Calculated properties

At the PBEsol+D3(BJ) level, orthorhombic HgCu$_5$ (Amm2) (remark: doubtful: it includes the strain energy of another functional's geometry) shows an energy relative to the P$\bar{6}$2m phase of 38.71 meV atom⁻¹.